Computed values

Within DFT (r2SCAN), Sc2Cu2Bi (P4/mbm, tetragonal) is found to have an energy above hull of 104 meV/atom, a cohesive energy of 4.01 eV/atom, a states at Fermi level of 0.31 per eV per atom, an unenhanced Sommerfeld coefficient of 3.65 mJ/(mol K²), a density of 7.48 g/cm³ and a formation energy with spin-orbit coupling of -0.358 eV/atom.

V2Si (Pnma, orthorhombic) was studied in DFT (r2SCAN), where its energy above hull equals 40 meV/atom, its cohesive energy equals 5.21 eV/atom, its states at Fermi level equals 0.25 per eV per atom, its unenhanced Sommerfeld coefficient equals 1.77 mJ/(mol K²) and its density equals 5.41 g/cm³. Experimentally, V2Si (phase not stated) has a density of 5.48 g/cm³ (288 to 298 K).

Ba2Sr3In4 (P-3m1, trigonal) was studied in DFT (r2SCAN), where its energy above hull equals 64 meV/atom, its cohesive energy equals 2.58 eV/atom, its states at Fermi level equals 0.61 per eV per atom, its unenhanced Sommerfeld coefficient equals 12.96 mJ/(mol K²) and its density equals 4.82 g/cm³.

Within DFT (r2SCAN), Ir2CrGa (P4/mmm, tetragonal) is found to have an energy above hull of 0.0 meV/atom, a cohesive energy of 5.51 eV/atom, a states at Fermi level of 0.32 per eV per atom, an unenhanced Sommerfeld coefficient of 3.04 mJ/(mol K²), a density of 15.32 g/cm³ and a formation energy with spin-orbit coupling of -0.350 eV/atom.